When trigonal La$_3$LuO$_6$ (P3m1, trigonal) (at 20 GPa) is calculated with HSE06+BSE, the real part of the complex refractive index at 589 nm with excitonic effects is 2.228.
We ran G0W0+BSE on tetragonal MgZn$_2$WN$_4$ (I-42m, tetragonal) and found that its real part of the complex refractive index at 589 nm with excitonic effects is 2.548.
When tetragonal ordered BeS$_{0.5}$Se$_{0.5}$ (I-42d, tetragonal) (at 5 GPa) is calculated with HSE06+BSE, the real part of the complex refractive index at 589 nm with excitonic effects is 2.489.
We ran HSE06+BSE on cubic Rb$_3$RhH$_6$ (Fm-3m, cubic) (-0.8% uniaxial strain along [110]) and found that its real part of the complex refractive index at 589 nm with excitonic effects is 2.000.
When hexagonal CsYO$_2$ (P6$_3$/mmc, hexagonal) (at 10 GPa) is calculated with HSE06+BSE, the real part of the complex refractive index at 589 nm with excitonic effects is 2.145.
We ran HSE06+BSE on monoclinic ordered Al$_{0.5}$Ga$_{0.5}$SbO$_4$ (P2, monoclinic) and found that its real part of the complex refractive index at 589 nm with excitonic effects is 2.034.
We ran HSE06+BSE on KSrRhH6 (F-43m) (+2% biaxial strain in the (110) plane) and found that its real part of the complex refractive index at 589 nm with excitonic effects is 2.119.